Calculated properties

Crystal; Symmetry; Method; Result
intermetallic Sr2PdPtIn4; Amm2; r2SCAN meta-GGA; "plasma frequency 4.06 eV; rms Fermi velocity ⟨v_F²⟩^(1/2) 6.04 ×10⁵ m/s; ρλ 19.6 ×10⁻¹⁶ Ω m²; ħω_p,min 3.51 eV; ωp,max 4.43 eV; figure of merit ρλ along the optimal transport axis 17.0 ×10⁻¹⁶ Ω m²"
V4Cr3; R-3m; r2SCAN meta-GGA; "plasma frequency 4.56 eV; rms Fermi velocity ⟨v_F²⟩^(1/2) 3.35 ×10⁵ m/s; ρλ 8.87 ×10⁻¹⁶ Ω m²; ħω_p,min 4.33 eV; ωp,max 4.98 eV; figure of merit ρλ along the optimal transport axis 7.71 ×10⁻¹⁶ Ω m²"
intermetallic V2RhIr; P4/mmm; r2SCAN meta-GGA; "plasma frequency 5.52 eV; rms Fermi velocity ⟨v_F²⟩^(1/2) 4.43 ×10⁵ m/s; ρλ 7.71 ×10⁻¹⁶ Ω m²; ħω_p,min 5.15 eV; ωp,max 6.19 eV; figure of merit ρλ along the optimal transport axis 6.48 ×10⁻¹⁶ Ω m²"
half-Heusler YbPtSb; -; r2SCAN meta-GGA; "plasma frequency 2.53 eV; rms Fermi velocity ⟨v_F²⟩^(1/2) 1.58 ×10⁵ m/s; ρλ 23.0 ×10⁻¹⁶ Ω m²"